Simulation summary

formula  symmetry  system  functional  remark  result
CaLaP  I4/mmm  -  r²SCAN+rVV10  -  volume per atom 26.2 Å3/atom
FeRuRh3  P21/m  -  DFT-r2SCAN  -  average QTAIM atomic volume of Fe 10.0 Å3; average QTAIM atomic volume of Ru 14.0 Å3; average QTAIM atomic volume of Rh 14.4 Å3
CaFe2NaO12Si4  P1  -  r²SCAN+U  -  paramagnetic Curie–Weiss temperature 23 K
CN4Ta4V  P3m1  -  DFT-HSE06  -  calculated energy band gap 0.00 eV
NaNpS2  I41/amd  -  DFT-r2SCAN  -  E_hull 7 meV per atom; atomisation energy per atom 4.76 eV/atom; ρ 5.64 g/cm³; energy of formation including the spin-orbit interaction -1.870 eV/atom
GdPdGa  P-62m  -  DFT-PBEsol  -  E_f -0.89 eV/atom
AlCrFeRe  Pmmm  -  DFT-PBEsol  doubtful  density of states within about 0.4 eV of the Fermi energy 0.992 states/eV per atom
CdIn2P4Pb  I-42m  temperature: 300  Boltzmann equation in PET-MAD, on a structure that the potential relaxed and DFT didn't  -  mean LTC at 300 K (phonon Boltzmann equation, machine-learned force field) 22.15 W m⁻¹ K⁻¹; lattice thermal conductivity along the most conductive direction at 300 K from the Boltzmann transport equation with a machine-learned potential 22.38 W m⁻¹ K⁻¹; lattice thermal conductivity along the least conductive direction at 300 K (BTE, machine-learned potential) 21.67 W m⁻¹ K⁻¹; ratio of maximum to minimum directional lattice thermal conductivity at 300 K from the Boltzmann transport equation with a machine learning interatomic potential 1.03; average isotopically pure lattice thermal conductivity at 300 K (BTE, machine-learning potential) 22.61 W m⁻¹ K⁻¹; average phonon broadening relative to mode frequency at 300 K from the BTE with a machine-learning force field 0.38 %
Ag8Ga2Al  C2/m  -  DFT-r2SCAN  -  unscreened Drude plasma frequency ħω_p 7.16 eV; lowest bare plasma energy over all polarisations 6.83 eV; lowest-energy plasmon 9.12 eV; plasmonic FOM (−Re ε/Im ε) at 633 nm 1.3; percentage of solar radiation absorbed by an opaque slab 21 %; T_vis of a 10 nm film 29 %
palladium diphosphide  Pa-3  palladium-site silver (Ag_Pd), x_Ag = 25%  DFT-r2SCAN  -  a 5.804 Å; avg. dopant–NN distance (6 neighbors) 2.505 Å; ΔV/V (per-atom volumes) 3.547 %
CsF7K2Mg2  I4/mmm  -  DFT-r2SCAN  -  CBM effective mass 0.60 mₑ
Ag4ZrSe4  I-42m  -  r²SCAN + SOC  -  undoped electrical conductivity over relaxation time along the a axis at 900 K 0.0022 ×10¹⁸ per Ω m s; c-axis electrical conductivity per relaxation time σ/τ of the undoped material at 900 K 0.0015 ×10¹⁸ per Ω m s
half-Heusler BiRhZr  -  -  DFT-r2SCAN  signs depend on the cell's orientation  lattice contribution to the linear electro-optic coefficient r41 -1.35 pm/V
Ga2MgN4Si  I-42m  magnesium-site aluminum (Al_Mg), growth conditions giving the lowest defect formation energy  r²SCAN with HSE06 band edges  -  charge-state +1 formation energy (E_F at the VB maximum) -2.63 eV; charge-state 0 formation energy (E_F at the VB maximum) 1.51 eV
Fe3Ni20B6  Fm-3m  -  DFT-r2SCAN  -  logarithmic derivative of the magnetic moment with respect to volume 0.70; bulk modulus 242 GPa
Au4SbSi  P-1  -  DFT-r2SCAN  -  product of resistivity and electron mean free path along the least favourable axis 30.7 ×10⁻¹⁶ Ω m²
FeLiMnO4  Imma  -  r²SCAN+U  -  largest atom-resolved magnetic moment 3.98 Bohr magnetons; spontaneous magnetization 0.33 T; FM stabilisation energy against the most favourable competing order -34 meV per magnetic atom
SbSe2  C2/m  -  r²SCAN+rVV10  -  ρ 5.79 g/cm³; atomisation energy per atom 2.96 eV/atom
Ba2Cr2O8Sr  P1  -  r²SCAN+U  -  volume per atom 15.1 Å3/atom
CsKLiI3  Cmcm  -  r²SCAN shifted to the HSE06 gap + SOC  -  long-wavelength index of refraction 1.76; high-frequency dielectric constant 3.10; RI at 589 nm 1.80; long-wavelength refractive-index anisotropy 0.004; optical anisotropy Δn (589 nm) 0.005; constringence 26
Fe3IrP8  P2/m  -  DFT-r2SCAN  -  spontaneous magnetization 0.068 T; Fermi-level spin polarization 52 %
Ag10AuPt  Fmmm  ε_biax = +3% in the (100) plane  DFT-r2SCAN  without LO-TO splitting  top zone-centre optical mode 172 1/cm
Cu5Mg  -  (110)-oriented slab, approx. thickness: 10 Å, orientation: {311} (parent cubic basis), substitution: Au for outermost Cu  DFT-PBEsol  -  density of states within about 0.2 eV of the Fermi energy 0.282 states/eV per atom
SrHfO3  R-3c  electrons  r²SCAN + SOC  -  peak thermoelectric power factor per relaxation time at 300 K 8.1 ×10¹⁰ W/(m K² s); peak thermoelectric power factor per relaxation time at 600 K 31 ×10¹⁰ W/(m K² s); peak thermoelectric power factor per relaxation time at 900 K 62 ×10¹⁰ W/(m K² s)
AgIn5Se8  P-42m  conduction electrons  r²SCAN + SOC  The undoped crystal's own electrons and holes change the coefficient by 10 μV/K or more up to 10¹⁸ per cm³ at 900 K, and the second set's often at heavier doping and lower temperature too. Those values hang on the gap, and on giving electrons and holes the same relaxation time. r2SCAN usually makes a gap too narrow. HSE06 gives these bands a gap of 1.18 eV  peak thermoelectric power factor per relaxation time at 300 K 1.4 ×10¹⁰ W/(m K² s); peak thermoelectric power factor per relaxation time at 600 K 3.8 ×10¹⁰ W/(m K² s); peak thermoelectric power factor per relaxation time at 900 K 6.9 ×10¹⁰ W/(m K² s)
Ba2AuAs  Fm-3m  -  DFT-r2SCAN  -  shear modulus G 22 GPa; elastic modulus 56 GPa
C2InTa3  P63/mmc  -  DFT-r2SCAN  -  density of electronic states at ε_F 0.11 per eV per atom
GaIn3O6  R-3  neutral oxygen vacancy (V_O), 18f site at (0.02, 0.2, 0.4), O-rich conditions  DFT-r2SCAN  -  E_f (unrelaxed) 4.67 eV; Δμ_tot 0.0 Bohr magnetons
HfP2V3  I4mm  ε_biax = +0.75% in the (110) plane  MS-B86bl  -  calculated energy band gap 0.00 eV
elemental silicon  -  germanium substitutional next to a zinc substitutional (Ge_Si–Zn_Si)  DFT-r2SCAN  -  acceptor ionization energy (0/1-) 0.19 eV; double acceptor level (1-/2-) above E_v 0.48 eV
Al2Se2Y5  Cmce  -  DFT-r2SCAN  -  E_f -1.08 eV/atom
Ba2PdPt2  C2/c  -  DFT-r2SCAN  -  calculated energy band gap 0.00 eV